Computed values

We ran DFT (r2SCAN) on the (0001) Zr3O surface in P6322 (a half layer of O termination above 3 Zr) and found that its Δz of surface O (positive away from the slab center) is -0.34 Å. We ran DFT (r2SCAN) on HfTi2 in Cmcm and found that its λ at the reflectance dip is 720 nm and its reflectivity at the bottom of the spectral dip is 57 %.